First-principles data

At the PET-OMAD-S (machine-learned potential) level, ordered CdSe0.25Te0.75 in Amm2 shows a shear modulus (Hill average) of 13.56 GPa, a Young's modulus (Hill average) of 36.78 GPa, a Poisson's ratio (Hill average) of 0.356, a longitudinal speed of sound in a polycrystal of 3.238 km/s, a transverse speed of sound in a polycrystal of 1.530 km/s and an elastic Debye temperature of 160.3 K.
At the r2SCAN level, KPH4 in Cmcm shows an electrons per atom (filled shells, K 3p) of 6.0, a band centre from the valence band top (filled shells, K 3p) of -14.45 eV, an electrons per atom (filled shells, P 3p) of 4.1, a band centre from the valence band top (filled shells, P 3p) of -2.50 eV, an electrons per atom (filled shells, H 1s) of 1.0 and a band centre from the valence band top (filled shells, H 1s) of -6.92 eV.
At the r²SCAN shifted to the HSE06 gap level, RbLiRuO4 in P6_3 shows a refractive index at 589 nm (across c) of 1.94 and a refractive index at 589 nm (along c) of 1.98.
According to HSE06, Ta2NbO8 in C2/m has a calculated least direct gap of 4.20 eV.
According to r2SCAN, the (100) surface of ScNi2 in Fd-3m (ending in Sc over 2 Ni and, on the other side, ending in 2 Ni over Sc) has a mean surface energy of 2.15 J/m² and a mean tensile surface stress averaged over directions of 2.0 N/m.
According to r2SCAN, Sn2Cd2SeTe3 in R-3m has a density of 6.665 g/cm³, a mean distance to the nearest neighbour of 3.040 Å, a lattice constant a of 4.338 Å, a lattice constant c of 42.38 Å and a mean distance from the Cd site to its 6 nearest neighbours of 2.991 Å.
According to HSE06, Sr3SbI3 in I4132 has a calculated least direct gap of 2.32 eV.
According to r²SCAN+rVV10, the neutral Ge vacancy (V_Ge) in Au2GeS3 in Cmc2_1 (germanium-rich environment) has a formation energy of 3.0 eV.